Compound, Symmetry, Case, experimental value, Functional, Remark, Result
Mg3 O4 Ta1, #65, -, -, r2SCAN meta-GGA, "doubtful: the cells may be in different spin or electronic states, so their differences needn't come from the stated change", c-axis length 2.885 Å
Cu3 K1 Na2 P2, #166, "substitutional magnesium impurity at the sodium site (Mg_Na), on 1 of 8 sublattice sites", -, r2SCAN meta-GGA, doubtful, c-axis length 19.52 Å
Ge1 Hg1 S1, #59, -, -, DFT (PBEsol), doubtful, c-axis length 7.259 Å
CuAlS2 (copper aluminum sulfide), #43, -, "CuAlS2 (chalcopyrite, I-42d): density = 3.47 g/cm³", r2SCAN meta-GGA, -, c-axis length 10.47 Å; density 3.503 g/cm^3; mean NN distance 2.271 Å